Calculated properties

chromium diphosphide/silicon(110) stack by DFT (r2SCAN) => interface energy 1.29 J/m²